We ran r²SCAN on Sr(BrO3)2 (space group Cc) and found that its Raman shift of the strongest line is 838 cm-1, its area percentage of the strongest Raman peak is 14, its Raman scattering efficiency of the most intense mode is 120 ×10⁻⁹ per cm per sr, its Raman scattering efficiency dS/dΩ summed over all modes is 850 ×10⁻⁹ per cm per sr and its Tr(ε$_∞$)/3 is 2.89.
We ran r²SCAN on Pd$_2$Au$_2$In (space group C2/m, #12) and found that its ΔE$_f$ is -0.3 eV atom⁻¹.
We ran r²SCAN on LiCuSbO$_4$ (space group Imma, #74) and found that its nearest-neighbour bond length d(Cu–O) is 1.98 angstrom, its nearest-neighbour bond length d(Sb–O) is 1.98 angstrom and its nearest-neighbour bond length d(Li–O) is 2.02 angstrom.
When ScCrF$_5$ (space group P2$_1$/c, #14) is calculated with HSE06, the calculated smallest direct gap is 4.64 eV.